tetragonal Al4Pd8La (space group I4/mmm)
functional: r2SCAN meta-GGA
EFG tensor eigenvalue Vzz for La: -1.75 ×10²¹ V/m²
asymmetry parameter of the electric field gradient at La: 0.00
unsigned quadrupole coupling constant (QCC) of La: 8.72 MHz
frequency of the uppermost La NQR line: 1.87 MHz
EFG tensor eigenvalue Vzz for Al: 1.81 ×10²¹ V/m²
asymmetry parameter of the electric field gradient at Al: 0.02